Computed values

With HSE06, we obtain for Ag2In3Bi in Fmm2 a unit cell volume (24 atoms) of 574.5 Å³ and a volume per atom of 23.94 Å³.

Calculations on MgCdTeSe in Cc with HSE06 yield a unit cell volume of 494.2 Å³ and a number of formula units Z of 4.